Formula & Symmetry & Case & Theory & Remark & Result \\
\hline
orthorhombic calcium zinc phosphide (Ca$_3$ZnP) & Pnma & - & r2SCAN+rVV10 & - & average Bader charge of Ca 1.34 e; average Bader charge of Zn -1.85 e; average Bader charge of P -2.16 e \\
tetragonal SrZrAu$_2$ intermetallic & P4/mmm & constrained to the SrZrPd$_2$ lattice & PET-OMat-S (machine-learned potential) & - & lowest ω$_{opt}$(Γ) (< 0 if imaginary) 66.07 1/cm \\
LaYGeSe & R3m & - & r2SCAN+rVV10 & - & EFG tensor eigenvalue V$_{zz}$ for La 0.85 ×10²¹ V/m²; La quadrupolar asymmetry parameter η$_Q$ 0.00; unsigned quadrupole coupling constant (QCC) of La 4.23 MHz; highest nuclear quadrupole resonance frequency of lanthanum 0.906 MHz; EFG tensor eigenvalue V$_{zz}$ for Y 0.37 ×10²¹ V/m²; Y quadrupolar asymmetry parameter η$_Q$ 0.00 \\
tetragonal hafnium oxide (Hf$_2$O) & P4$_2$/mnm & - & OFR2 & doubtful: it includes the strain energy of another functional's geometry & ΔH$_f$ -1.78 eV atom⁻¹ \\
P-4m2 InGaP2(100) [zincblende (110)] on I-42d CuInS2(110) & - & - & r2SCAN+rVV10 with HSE06 band edges & not checked against measurements & valence-band edge of InGaP$_2$ above that of CuInS$_2$ 0.17 eV; conduction-band edge of InGaP$_2$ above that of CuInS$_2$ 0.77 eV \\
triclinic HfZrO$_4$ (001) [baddeleyite (001)] deposited on eulytite-type Bi$_4$Ge$_3$O$_{12}$ (100) & - & - & r2SCAN+rVV10 with HSE06 band edges & - & valence-band edge of HfZrO$_4$ above that of Bi$_4$Ge$_3$O$_{12}$ -0.651 eV \\
orthorhombic Nb$_2$O$_2$(SO$_4$)$_3$ & Pna2$_1$ & - & DFT-r2SCAN & - & elastic modulus c$_{44}$ 14.4 GPa; elastic modulus c$_{55}$ 20.1 GPa; elastic modulus c$_{66}$ 37.0 GPa \\
tetragonal IrAuIn$_4$ intermetallic & P4/mmm & - & DFT-r2SCAN & - & density of states at the Fermi energy including spin-orbit interaction 0.47 per eV per atom \\
monoclinic sodium uranium zirconium nitride (Na$_2$UZrN$_4$) & P2/m & - & r2SCAN + spin-orbit coupling & - & hole-band spin splitting 0.00 meV; linear-in-k valence-band spin-splitting parameter 0.00 eV Å; magnitude of the conduction-band spin splitting 0.00 meV; SOC-induced spin-splitting parameter α (conduction band) 0.00 eV Å \\
monoclinic ordered Sc$_{0.25}$Ga$_{0.75}$N & Cm & $\mathrm{N_{Ga}}$, Wyckoff site 2a, x = 0.5, y = 0, z = 0.49 & r2SCAN with HSE06 band edges & further charges may be stable & ZPL position for electron capture by a center of charge +1 1.90 eV; structural relaxation energy after a defect of charge +1 captures an electron 1.46 eV; average phonon energy ⟨ħω⟩ for electron trapping at a defect of charge +1 30 meV; lower-bound Huang-Rhys factor for capture of an electron by the defect with charge +1 47.9; classical barrier for nonradiative electron capture in the +1 charge state 0.03 eV \\
cubic LuPd (100) grown on monoclinic AlGa$_3$N$_4$ (010) [wurtzite (11-20)] & - & - & r2SCAN+rVV10 & - & shortest distance across the interface 2.14 angstrom; interface dipole potential step ΔV -0.16 eV \\
tetragonal BaZnSbF & P4/nmm & - & DFT-r2SCAN & - & EFG tensor eigenvalue V$_{zz}$ for Ba 3.88 ×10²¹ V/m²; Ba quadrupolar asymmetry parameter η$_Q$ 0.00; unsigned quadrupole coupling constant (QCC) of Ba 22.1 MHz; highest nuclear quadrupole resonance frequency of barium 11.1 MHz; EFG tensor eigenvalue V$_{zz}$ for Zn -1.27 ×10²¹ V/m²; Zn quadrupolar asymmetry parameter η$_Q$ 0.00 \\